{"compound": "Al2Ag2Te3S", "space_group": "No. 5", "method": "DFT (r2SCAN)", "magnetic moment [Bohr magnetons per atom]": 0.0}
{"compound": "Ta14NbSn", "space_group": "Cmmm", "method": "DFT (r2SCAN)", "principal EFG component Vzz at the Nb site [×10²¹ V/m²]": 11.7, "EFG asymmetry (Nb)": 0.08, "magnitude of the Nb quadrupole coupling constant [MHz]": 90.3, "highest Nb NQR frequency [MHz]": 15.0, "principal EFG component Vzz at the Sn site [×10²¹ V/m²]": -3.44, "EFG asymmetry (Sn)": 0.97}